monoclinic nickel diphosphide by vdW-DF3-opt2 => cell volume (Z = 4) 175.3 Å³
Cu₄NiAl₅ (No. 123) by SOGGA11 => cell volume (Z = 1) 136.8 Å³, volume per atom 13.68 Å³
K2CdGeSe3S (Cmc21) by HSE06 => cell volume 883.5 Å³, number of formula units Z 4
Ta₃Mo₃Al₂C₄ (No. 164) by HISS => cell volume 150.4 Å³, number of atoms in the cell 12
MoFeNiPt (I-4m2) by r²SCAN => cell volume (Z = 2) 105.9 Å³
TaTiN2 (P4/mmm) by CHGNet 0.3.0 (machine-learned potential) => cell volume (Z = 1) 40.91 Å³, volume per atom 10.23 Å³
ordered HgS₀.₂Se₀.₈ (No. 119) by PET-OMAD-S (machine-learned potential) => cell volume 562.0 Å³, number of atoms in the cell 20
Ti₂Co₄GaAl (No. 123) by r²SCAN => cell volume 98.48 Å³, number of formula units Z 1
C16H26N2O7 (P1) by r²SCAN+rVV10 => cell volume 416.2 Å³, number of atoms in the cell 51
Nb₅Ni₄P₄ (No. 87) by r²SCAN => cell volume (Z = 2) 346.3 Å³
Sc₄Sb₂O (No. 139) by r²SCAN => cell volume (14 atoms) 280.3 Å³
CaRhSn5 (P4/mmm) by SevenNet-l3i5 (machine-learned potential) => cell volume 172.6 Å³, number of formula units Z 1
Mo₂RuTe₄ (No. 2) by r²SCAN => cell volume (14 atoms) 362.8 Å³
BiSbTeSe₂ (No. 160) by r²SCAN+rVV10 => cell volume (hexagonal axes, 15 atoms) 449.7 Å³, volume per atom 29.98 Å³
Zr₁₀CrSb₅ (No. 97) by PBEsol => cell volume 672.5 Å³, number of formula units Z 2
Cu3Au-type Pd₃Sn by r²SCAN => cell volume (Z = 1) 64.37 Å³